{"compound": "B2Fe2TaW", "space_group": "Pmn21", "method": "r2SCAN", "unit-cell volume (Z = 2) [Å³]": 129.4}
{"compound": "CsCl-type LaHg", "space_group": "Pm-3m", "method": "rSCAN", "unit-cell volume (2 atoms) [Å³]": 59.91}